{"compound": "anti-La2O3-type Mg3Sb2", "method": "PET-OMat-S+D3(BJ) (machine-learned potential)", "unit-cell volume (Z = 1) [Å³]": 126.3}
{"compound": "hexagonal H9O17N5", "space_group": "P6_3", "method": "r²SCAN+rVV10", "unit cell volume [Å³]": 621.2, "number of atoms in the cell": 62}